First-principles data

CaPdAlGe (R3m)
functional: DFT (PBEsol)
lowest q = 0 optical phonon frequency ν_opt (minus sign if imaginary): 117.3 cm⁻¹
ρ_ph(300 K) in the ab plane: 33.16 μΩ·cm
phonon-limited resistivity along the c axis at 300 K: 54.50 μΩ·cm
electron-phonon mass enhancement parameter λ: 0.712
300 K electron mean free path: 4.084 nm